{"formula": "Sr3TiN3H", "sg": "Cmcm", "xc": "r²SCAN+rVV10", "cell volume V [Å³]": 538.2, "number of formula units Z": 4}
{"formula": "NaAgBi₂O₆", "sg": "R3", "xc": "SevenNet-l3i5 (machine-learned potential)", "unit cell volume (hexagonal axes) [Å³]": 455.5, "number of formula units Z": 3}
{"formula": "lithium orthoantimonate", "sg": "I4/mmm", "xc": "r²SCAN", "unit cell volume (Z = 2) [Å³]": 145.8, "volume per atom [Å³]": 9.113}
{"formula": "ScGaAl₈N₁₀", "sg": "Cm", "xc": "PET-MAD-S 1.6 (machine-learned potential)", "conventional cell volume [Å³]": 436.2, "number of atoms in the cell": 40}
{"formula": "InSn₄Sb", "sg": "R3̄m", "xc": "r²SCAN", "conventional cell volume (hexagonal axes, Z = 6) [Å³]": 1248}
{"formula": "tetragonal bismuth oxybromide", "xc": "r²SCAN+rVV10", "unit cell volume [Å³]": 125.3, "number of atoms in the cell": 6, "volume per atom [Å³]": 20.89}
{"formula": "In3AlN2Sb2", "sg": "Pmm2", "xc": "PBEsol", "cell volume V [Å³]": 174.7, "number of atoms in the cell": 8, "volume per atom [Å³]": 21.84}
{"formula": "SnHg2ZnTe4", "sg": "P-4m2", "xc": "r²SCAN+rVV10+SOC", "unit cell volume (8 atoms) [Å³]": 280.0}